Simulation summary

1. LaRuGe2 (Pnma): DFT (r2SCAN) Bader partial charge averaged over La sites 1.51 e, Bader partial charge averaged over Ru sites -0.63 e, Bader partial charge averaged over Ge sites -0.44 e
2. PrCo3Ga2 (P6/mmm): DFT (r2SCAN) Bader partial charge averaged over Pr sites 1.42 e, Bader partial charge averaged over Co sites -0.37 e, Bader partial charge averaged over Ga sites -0.16 e
3. HfSn2 (Fddd): DFT (r2SCAN) Bader partial charge averaged over Hf sites 1.24 e, Bader partial charge averaged over Sn sites -0.62 e
4. La4ScGa5 (P4/mmm): DFT (r2SCAN) Bader partial charge averaged over La sites 1.18 e, Bader partial charge averaged over Sc sites 1.42 e, Bader partial charge averaged over Ga sites -1.23 e